Simulation summary

r2SCAN run on CrSc2H6 [Fm-3m] finished: mean electron mass = 0.66 electron masses